First-principles data

## MgMnRh$_2$ (Fm$\bar{3}$m)
r2SCAN-L results
remark: not the ground state
conventional cell volume (Z = 4): 230.0 Å³

## mohite (Cu$_2$SnS$_3$)
HSE06+D3 results
volume of the unit cell: 466.1 Å³
number of atoms in the cell: 24

## ZrMn$_6$Ge$_6$ (P6/mmm)
DFT-r2SCAN results
cell volume (Z = 1): 184.2 Å³

## 9R Li (R-3m)
DFT-PBEsol results
unit cell volume (hexagonal axes, 9 atoms): 180.5 Å³

## Na$_3$AgS$_2$ (Ibam)
r2SCAN+rVV10 results
volume of the unit cell (Z = 4): 543.6 Å³

## La2Pd4Sn3Si (P-4m2)
SevenNet-0 (machine-learned potential) results
conventional cell volume (10 atoms): 221.2 Å³

## Li$_2$IrO$_3$ (P$\bar{1}$)
DFT-r2SCAN results
cell volume: 214.1 Å³
number of atoms in the cell: 24

## MgYNi2Ga2 (C2/m)
DFT-PBEsol results
cell volume: 195.0 Å³
number of formula units Z: 2